First-principles data

| formula | symmetry | case | theory | lattice thermal conductivity along the a axis within a single 100 nm grain [W/(m·K)] | b-axis lattice thermal conductivity of a single 100 nm grain [W/(m·K)] | grain-interior phonon thermal conductivity parallel to c at 100 nm grain size [W/(m·K)] |
|---|---|---|---|---|---|---|
| CuNd₂KS₄ | Cmcm, No. 63 | at a temperature of 300 K | r²SCAN | 2.3 | 1.0 | 1.2 |
| AlPdCsF₆ | Pnma, No. 62 | at a temperature of 300 K | r²SCAN | 0.89 | 1.7 | 0.77 |